formula  symmetry  system  theory  result
β-oxygen (O)  -  (0001) plane strained biaxially by +2%, remaining dimensions unchanged  r2SCAN meta-GGA  magnetic moment 1.00 μB/atom
tetragonal Ti₂CrAl  P4/mmm  -  r2SCAN meta-GGA  magnetic transition temperature (MFA) 549 K; Weiss temperature 422 K; bandwidth of the spin-wave dispersion 353 meV
monoclinic ScSO  Cm  -  HSE06 hybrid DFT  theoretical bandgap 2.84 eV
orthorhombic CsBeCrSe₃  Cmcm  at 300 kelvin  r²SCAN+rVV10  phonon thermal conductivity in the a direction inside one 100 nm grain 4.6 W/(m K); κL along b in a single 100 nm grain 0.69 W/(m K); intragrain lattice thermal conductivity along c for a grain size of 100 nm 2.1 W/(m K)
orthorhombic CaRh₂Ga₃  Cmcm  -  r2SCAN meta-GGA  resistivity–mean free path product along the worst axis 22.2 ×10⁻¹⁶ Ω m²
double half-Heusler Ti2FeNiSb2  I-42d  -  r2SCAN meta-GGA  DOS effective mass md* of the conduction band 1.9 m_e; conduction band effective density of states Nc at 300 K 6.7e+19 per cm³; splitting between the lowest and second-lowest conduction bands 0.00 eV; valence-band hole effective mass 2.1 m_e; density of states effective mass of holes 6.8 m_e; Nv at 300 K 4.4e+20 per cm³
tetragonal Au₃Cd  I4/mmm  -  r2SCAN meta-GGA  unscreened plasma frequency 7.29 eV; rms Fermi velocity ⟨v_F²⟩^(1/2) 12.7 ×10⁵ m/s; resistivity–mean free path product (ρλ) 12.3 ×10⁻¹⁶ Ω m²; smallest principal plasma frequency 6.43 eV; maximum plasma frequency 7.69 eV; ρλ product along the best axis 11.2 ×10⁻¹⁶ Ω m²
Imm2 Cu2GeTe3(101) on C2/m In2Si2O7(010)  -  -  r²SCAN+rVV10  shortest interfacial contact distance 1.79 Å; interface dipole Δ 0.02 eV
tetragonal CoIr₄Fe₃  I4/mmm  -  DFT (PBEsol)  theoretical bandgap 0.00 eV
monoclinic Y₂ScAlO₆  C2/m  -  CAM-B3LYP  average volume per atom 11.3 Å³/atom
C14 Laves phase ScRe₂  -  -  r2SCAN meta-GGA  superconducting energy gap 0.49 meV; relative variation of the superconducting energy gap Δ 74 %; London penetration length 59 nm; superconducting coherence length 110 nm; electronic heat capacity coefficient renormalised by electron-phonon coupling 7.6 mJ/(K² mol of formula units); DOS at EF summed over both spin channels 0.66 per eV per atom
tetragonal WPd₆Cu  P4/mmm  -  r2SCAN meta-GGA  resistivity–mean free path product along the worst axis 41.6 ×10⁻¹⁶ Ω m²